compound & space group & theory & remark & result \\
\hline
rock salt BaS & - & MACE-MPA-0+D3(BJ) (machine-learned potential) & - & unit cell volume 262.0 Å³; number of atoms in the cell 8; volume per atom 32.75 Å³ \\
VMnCoPd & Pmmm & LDA & doubtful & unit cell volume 46.42 Å³; number of atoms in the cell 4 \\
LuMnO₃ & P6₃cm & PBE+U & - & unit cell volume (Z = 6) 371.4 Å³ \\
ZrVP & Pnma & r²SCAN+rVV10 & - & unit cell volume (Z = 4) 182.2 Å³; volume per atom 15.18 Å³ \\
MgCdPt₄Ga₂ & Cmmm & GGA-PBEsol & - & unit cell volume (16 atoms) 243.7 Å³ \\
TaWRh6 & P4/mmm & r²SCAN & - & volume of the unit cell 114.5 Å³; number of atoms in the cell 8 \\
SrSi₂ & P4₃32 & r²SCAN & - & cell volume (12 atoms) 279.9 Å³ \\
Rb2AgInCl6 double perovskite & Fm-3m & r²SCAN & - & cell volume 1127 Å³; number of formula units Z 4; volume per atom 28.17 Å³ \\
Cu₂HgSnTeS₃ & Cm & r²SCAN & - & unit-cell volume 374.1 Å³; number of formula units Z 2 \\
Pd5Zn & Cmmm & optB86b-vdW & - & volume of the conventional unit cell (12 atoms) 175.7 Å³ \\
SrCu & P6₃/mmc & r²SCAN & - & unit cell volume 249.6 Å³; number of atoms in the cell 8; volume per atom 31.20 Å³ \\
Co₄Fe₃Pd & P-6m2 & OFR2 & - & volume of the conventional unit cell 91.36 Å³; number of atoms in the cell 8; volume per atom 11.42 Å³ \\